| compound | space group | functional | result |
|---|---|---|---|
| RbH2PO4·H2O | P21/c, no. 14 | r²SCAN | distance between the nearest hydrogen and oxygen atoms 0.97 Å; distance between the nearest phosphorus and oxygen atoms 1.50 Å; distance between the nearest rubidium and oxygen atoms 2.87 Å |
| CdNaFrSe2 | I-4m2, no. 119 | r2SCAN+rVV10 | distance between the nearest cadmium and selenium atoms 2.75 Å; distance between the nearest sodium and selenium atoms 2.75 Å; distance between the nearest francium and selenium atoms 3.87 Å |
| Rh4Mg3Ge | R-3m, no. 166 | r²SCAN | distance between the nearest rhodium and germanium atoms 2.53 Å; distance between the nearest magnesium and rhodium atoms 2.60 Å |
| FeRhPd2 | Pmmn | r²SCAN | distance between the nearest iron and rhodium atoms 2.67 Å; Pd–Pd nearest-neighbor distance 2.69 Å |
| C22H36CdN6O10S4 | P-1, no. 2 | r2SCAN+rVV10 | distance between the nearest hydrogen and carbon atoms 1.08 Å; distance between the nearest nitrogen and oxygen atoms 1.24 Å; distance between the nearest nitrogen and carbon atoms 1.32 Å; distance between the nearest carbon and oxygen atoms 1.42 Å; distance between the nearest carbon and sulfur atoms 1.69 Å; distance between the nearest cadmium and oxygen atoms 2.39 Å |
| TcCs5O4Cl2 | Amm2, no. 38 | r2SCAN+rVV10 | distance between the nearest technetium and oxygen atoms 1.83 Å; distance between the nearest cesium and oxygen atoms 2.93 Å; distance between the nearest cesium and chlorine atoms 3.29 Å |
| W3Mo | Cmcm | r²SCAN | distance between the nearest tungsten and molybdenum atoms 2.74 Å; W–W nearest-neighbor distance 2.74 Å |
| W2Ac5O12 | P1, no. 1 | r2SCAN+U | distance between the nearest tungsten and oxygen atoms 1.90 Å; distance between the nearest actinium and oxygen atoms 2.51 Å |
| Ba2CoCuN | P4/mmm | r²SCAN | distance between the nearest cobalt and nitrogen atoms 1.78 Å; distance between the nearest barium and nitrogen atoms 2.86 Å; distance between the nearest barium and copper atoms 3.37 Å |
| Al6Cu6Li | Immm, no. 71 | r²SCAN | Cu–Cu nearest-neighbor distance 2.47 Å; distance between the nearest copper and aluminum atoms 2.50 Å; distance between the nearest lithium and aluminum atoms 2.89 Å |
| OsKTeO6 | P312, no. 149 | r²SCAN | distance between the nearest tellurium and oxygen atoms 1.95 Å; distance between the nearest osmium and oxygen atoms 1.96 Å; distance between the nearest potassium and oxygen atoms 2.74 Å |
| Ti2Sc2O5S2 | I4/mmm, no. 139 | r²SCAN | distance between the nearest titanium and oxygen atoms 1.80 Å; distance between the nearest scandium and oxygen atoms 2.33 Å; distance between the nearest scandium and sulfur atoms 2.74 Å |
| HfNa2S3 | C2/m, no. 12 | r²SCAN | distance between the nearest hafnium and sulfur atoms 2.55 Å; distance between the nearest sodium and sulfur atoms 2.73 Å |
| Ta2ZrSi | Cmcm, no. 63 | r²SCAN | distance between the nearest tantalum and silicon atoms 2.60 Å; distance between the nearest zirconium and silicon atoms 2.79 Å |
| AlIr2ZrLa | I-4m2, no. 119 | r²SCAN | distance between the nearest iridium and aluminum atoms 2.65 Å; distance between the nearest zirconium and iridium atoms 2.65 Å; distance between the nearest lanthanum and iridium atoms 3.26 Å |
| PtLiNaF6 | P-31c, no. 163 | r²SCAN | distance between the nearest platinum and fluorine atoms 1.95 Å; distance between the nearest lithium and fluorine atoms 2.14 Å; distance between the nearest sodium and fluorine atoms 2.23 Å |
| AlAu2Cu2MgSc2 | P-4m2, no. 115 | r²SCAN | distance between the nearest copper and aluminum atoms 2.73 Å; distance between the nearest scandium and copper atoms 2.73 Å; distance between the nearest scandium and gold atoms 2.77 Å; distance between the nearest magnesium and gold atoms 2.81 Å |
| K4Pu3ZrSe8 | R-3m | r2SCAN+rVV10 | distance between the nearest zirconium and selenium atoms 2.76 Å; distance between the nearest plutonium and selenium atoms 2.93 Å; distance between the nearest potassium and selenium atoms 3.24 Å |
| Sr3CrTa2O9 | P-3m1 | r2SCAN+U | distance between the nearest tantalum and oxygen atoms 1.96 Å; distance between the nearest chromium and oxygen atoms 1.98 Å; distance between the nearest strontium and oxygen atoms 2.77 Å |
| La6Pt2In | C2/m | r²SCAN | distance between the nearest lanthanum and platinum atoms 2.74 Å; distance between the nearest lanthanum and indium atoms 3.40 Å |
| NpLi3Cl8 | R-3m, no. 166 | r2SCAN+rVV10 | distance between the nearest lithium and chlorine atoms 2.42 Å; distance between the nearest neptunium and chlorine atoms 2.52 Å |
| YSm2Rb3Te6 | C2/m, no. 12 | r2SCAN+rVV10 | distance between the nearest yttrium and tellurium atoms 3.11 Å; distance between the nearest samarium and tellurium atoms 3.15 Å; distance between the nearest rubidium and tellurium atoms 3.61 Å |
| Li4CuCo5O12 | C2 | r2SCAN+U | distance between the nearest cobalt and oxygen atoms 1.85 Å; distance between the nearest copper and oxygen atoms 1.97 Å; distance between the nearest lithium and oxygen atoms 2.08 Å |
| BiLa2Tl3Se6 | C2/m, no. 12 | r2SCAN+rVV10 | distance between the nearest bismuth and selenium atoms 2.96 Å; distance between the nearest lanthanum and selenium atoms 3.01 Å; distance between the nearest thallium and selenium atoms 3.30 Å |